Compound & Symmetry & Case & Functional & Result \\
\hline
Co4Al3Ge & P4/mmm & - & HSE06 & average DOS within approximately ±0.2 eV of the Fermi level 0.261 states/eV per atom; near-EF spin polarization 9.32 %; maximum spin magnetic moment on a single atom 0.976 Bohr magnetons \\
hexagonal CHI3 & P63 & pressurized to 8 GPa & GLLB-SC & CBM effective mass 0.43 m₀ \\
hexagonal ordered ZrBr1.5Cl1.5 & P-62m & - & r2SCAN+rVV10 shifted to the HSE06 gap & direct absorption onset at α = 10 μm⁻¹ 1.32 eV; theoretical maximum power conversion efficiency of a 0.5 μm thick solar cell from direct absorption 26.3 % \\
orthorhombic LuGd7O12 & I212121 & - & r2SCAN & one-dimensional rms displacement of Gd atoms at 298 K 0.065 Å; one-dimensional rms displacement of Lu atoms at 298 K 0.063 Å; one-dimensional rms displacement of O atoms at 298 K 0.078 Å \\